Calculated properties

* YMo4N5 [Pmma, orthorhombic]: r2SCAN unit cell volume 969.6 Å³, number of atoms in the cell 80, volume per atom 12.12 Å³
* MgCdHg3S5 [R3m, rhombohedral]: r2SCAN volume of the unit cell (hexagonal axes) 756.4 Å³, number of formula units Z 3
* Ca2GeSb2 [Cmc2_1, orthorhombic]: r2SCAN cell volume 584.4 Å³, number of atoms in the cell 20
* SrCaHgGe [I-4m2, tetragonal]: r²SCANh volume of the conventional unit cell 220.2 Å³, number of atoms in the cell 8, volume per atom 27.53 Å³